Calculated properties

L-SbOF in Pnma, at 300 K by r2SCAN+rVV10 => median speed of heat-carrying phonons along the lowest-κ direction 1.3 km/s, median lifetime of the phonons responsible for heat conduction along the hardest heat-flow direction 10 ps